{"formula": "amorphous In0.68Al0.2Si0.06Sn0.06Ox", "xc": "r²SCAN+rVV10", "remark": "a learned potential made the glass", "ion-clamped dielectric constant": 3.94, "zero-frequency dielectric constant": 14.2}
{"formula": "amorphous In33Ga26Sn22Zn19 oxide", "xc": "r²SCAN+rVV10", "remark": "a learned potential made the glass", "ion-clamped dielectric constant": 4.16, "zero-frequency dielectric constant": 15.2}
{"formula": "amorphous Ti75La25 oxide", "xc": "r²SCAN+rVV10", "remark": "a learned potential made the glass", "ion-clamped dielectric constant": 5.00, "zero-frequency dielectric constant": 27.4}
{"formula": "amorphous hafnium silicon oxynitride (Hf0.77Si0.23O1.333N0.444)", "xc": "r²SCAN+rVV10", "remark": "a learned potential made the glass", "ion-clamped dielectric constant": 4.59, "zero-frequency dielectric constant": 18.2}
{"formula": "a-Si₀.₆₁Al₀.₁₅Mg₀.₁₃Ca₀.₁₁OxNy (N/(N+O) = 0.45)", "xc": "r²SCAN+rVV10", "remark": "a learned potential made the glass", "ion-clamped dielectric constant": 3.18, "zero-frequency dielectric constant": 8.69}